First-principles data

crystal  space group  system  method  remark  result
VTaO5  P21/m  sheet, 2L  PBE+D3(BJ)  -  cleaving energy 0.42 J/m²
RuAg2SbO6  Pm  -  DFT (r2SCAN)  -  magnetic moment 0.15 μ_B/atom
GdPtAg  Pnma  -  DFT (r2SCAN)  the magnetic order is undecided  maximum local magnetic moment 7.06 μB; magnetisation μ_0M 0.00 T; spin polarization ratio at the Fermi energy (absolute value) 0.0 %; energy of the lowest non-ferromagnetic order relative to the ferromagnetic state -3 meV per magnetic atom
Zr6RuPb2  P-62m  -  anisotropic Eliashberg theory in r2SCAN  -  T_c (anisotropic Eliashberg, r2SCAN) 7.2 K